C22H18N4O2 in P-1 was studied in r2SCAN with spin–orbit coupling, where its VB spin splitting equals 0.00 meV, its valence-band spin-splitting coefficient α equals 0.00 eV Å, its spin splitting of the conduction band equals 0.00 meV and its k-linear conduction-band spin-splitting coefficient equals 0.00 eV Å.
Within DFT-r2SCAN, Ti2Pt2InSb (titanium platinum indium antimonide) in I-42d (remark: signs depend on the cell's orientation) is found to have an optical-phonon contribution to the Pockels tensor element r41 of 0.77 pm/V and an optical-phonon contribution to the Pockels tensor element r63 of 0.76 pm/V.
Within DFT-PBEsol, ScNbTe3 (scandium niobium telluride) in R3m is found to have a ΔE_f of -0.69 eV/atom.
MgGe2O5 in Pnma (temperature: 300) was studied in DFT-r2SCAN, where its LTC in the direction of easiest heat flow at room temperature from the phonon Boltzmann equation at the r2SCAN level equals 16.83 W/m-K, its κ_L (avg., isotopically pure, 300 K, r2SCAN-BTE) equals 7.63 W/m-K, its 4ph scattering rate Γ_4ph normalised by the total rate for heat-carrying modes at room temperature (BTE with r2SCAN force constants) equals 9.4 %, its mean free path above which phonons carry half of the heat at room temperature (Boltzmann transport, r²SCAN) equals 16.2 nm, its r2SCAN-BTE κ_l ∥ a at room temperature equals 2.96 W/m-K and its phonon thermal conductivity along b at room temperature from r²SCAN Boltzmann transport calculations equals 16.83 W/m-K.
Within r2SCAN+rVV10 with HSE06 band edges, I substituting for Te (I_Te) in Sc2Te3 (scandium telluride) in Fddd (Wyckoff position 32h (0.12, 0.37, 0.54), at the chemical potential limit most favourable to the defect) is found to have a formation energy E_f of the defect with charge +1 for a Fermi level at the top of the valence band of -0.21 eV and a formation energy E_f of the defect with charge 0 for a Fermi level at the top of the valence band of 0.38 eV.
Within DFT-r2SCAN, Sr2NpO5 (strontium neptunium oxide) in C2/c is found to have an absolute value of the spin moment μ_S at the Np site (SOC included) of 0.88 Bohr magnetons.
Cr3RhP4 (chromium rhodium phosphide) in Pm was studied in DFT-r2SCAN, where its ΔE_f equals -0.58 eV/atom.
Experiment gives SrSiO3 (monoclinic, C2/c) a density of 3.65 g/cm³. Within DFT-r2SCAN, SrSiO3 in P-1 is found to have an E_hull of 16 meV/atom, a cohesive energy E_c of 6.25 eV/atom and a density of 3.84 g/cm^3.
KHgAsCl6 in P312 was studied in r2SCAN+rVV10, where its d_NN(As–Cl) equals 2.51 Å, its d_NN(Hg–Cl) equals 2.67 Å and its d_NN(K–Cl) equals 3.08 Å.
Within r2SCAN shifted to the HSE06 gap with spin–orbit coupling, AcTl3As2O6 in P-3m1 is found to have a direct absorption edge (α = 1 μm⁻¹) of 3.44 eV, a calculated absorption edge offset above E_g of 0.11 eV, a direct absorption edge (α = 10 μm⁻¹) of 3.69 eV, a direct absorption coefficient at 589 nm of 0.00 per μm and a photovoltaic efficiency limit of a 0.5 μm film from direct optical transitions of 1.4 %.
Within r2SCAN+rVV10 with HSE06 band edges, BaWO4(001) [I4_1/a] covered by BiOI(001) [P4/nmm] is found to have a valence band offset ΔE_v (positive if lower in BaWO4) of 0.931 eV and a conduction band offset ΔE_c (positive if lower in BaWO4) of -3.27 eV.
Within r2SCAN+U, TiRuO4 (titanium ruthenium oxide) in Cc is found to have a compression modulus of 249 GPa.
Within OFR2, a neutral missing Ta atom (v_Ta) (site 2 of 4) in NbTa4CN4 in P3m1 (40-atom supercell) is found to have a density of states within about 0.4 eV of the Fermi energy of 0.348 states/eV per atom.
Within DD-RSH-CAM, Cr substituting for Zr (Cr_Zr) in SrZrF6 (strontium zirconium fluoride) in Cmme is found to have a double donor level (+/2+) above E_v of 0.14 eV, a double donor level (+/2+) below E_c of 12.44 eV, a donor level (0/+) above E_v of 2.34 eV, a donor level (0/+) below E_c of 10.25 eV, an acceptor level (-/0) above E_v of 4.45 eV and an acceptor level (-/0) below E_c of 8.14 eV.
Cr2Na2AsSe6 in C2/m was studied in DFT-r2SCAN, where its magnitude of e²qQ/h at the Cr site equals 3.20 MHz, its position of the highest-frequency peak in the chromium NQR spectrum equals 1.62 MHz, its EFG tensor eigenvalue V_zz for As equals -2.55 ×10²¹ V/m², its η_Q(As) equals 0.20, its magnitude of e²qQ/h at the As site equals 19.2 MHz and its position of the highest-frequency peak in the arsenic NQR spectrum equals 9.65 MHz.
A neutral native O interstitial (O_i) in LiIrBi2O6 (lithium iridium bismuth oxide) in R3 (30-atom supercell) was studied in HISS, where its density of states within about 0.4 eV of the Fermi energy equals 0.222 states/eV per atom.
ordered Hf0.2Zr0.8S0.6Se1.4 in P3m1 was studied in DFT-r2SCAN (remark: doubtful: it includes the strain energy of another functional's geometry), where its ΔE_f equals -1.64 eV/atom.
Tl3Ca2TaS6 in C2/m was studied in r2SCAN+rVV10, where its m* of holes at 11° from the normal to (001) equals 0.16 m₀, its m_h* (11° from a) equals 0.48 m₀ and its m*_h,b equals 0.56 m₀.
Within DFT-HSE06, Fe5Ba7Ge2O20 in R-3m is found to have a calculated band gap in one spin channel of 2.75 eV.
Sc6ZrS8 (scandium zirconium sulfide) in Fm-3m was studied in DFT-r2SCAN, where its V/N equals 18.6 Å3/atom.
AmSbO4 in P2_1/c was studied in r2SCAN shifted to the HSE06 gap, where its calculated absorption edge offset above E_g equals 0.07 eV, its direct absorption edge (α = 10 μm⁻¹) equals 5.09 eV, its direct absorption coefficient at 589 nm equals 0.00 per μm and its photovoltaic efficiency limit of a 0.5 μm film from direct optical transitions equals 14.2 %.
Ti2Co3Ag2 in R3m was studied in DFT-r2SCAN (remark: doubtful: two programs disagree under PBEsol), where its spin polarization P close to the Fermi level equals -8.30 %.
Within r2SCAN+U+rVV10, Sr2MnCl6 in P21/c is found to have an EFG tensor eigenvalue V_zz for Sr of -3.09 ×10²¹ V/m², a η_Q(Sr) of 0.28, a magnitude of e²qQ/h at the Sr site of 22.8 MHz, a position of the highest-frequency peak in the strontium NQR spectrum of 3.77 MHz, an EFG tensor eigenvalue V_zz for Mn of -2.05 ×10²¹ V/m² and a η_Q(Mn) of 0.95.
LaMg3Pd2 in P6/mmm was studied in DFT-r2SCAN, where its plasma frequency equals 3.76 eV, its v_F,rms equals 4.34 ×10⁵ m/s, its bulk resistivity × electron mean free path equals 17.0 ×10⁻¹⁶ Ω m², its minimum unscreened plasma frequency equals 3.19 eV, its ω_p,max equals 4.69 eV and its figure of merit ρλ along the optimal transport axis equals 11.6 ×10⁻¹⁶ Ω m².